At the r²SCAN+SOC level, rubidium manganese bromide (Rb2MnBr6) in Fm-3m shows a magnetocrystalline anisotropy K of 0.023 MJ/m³.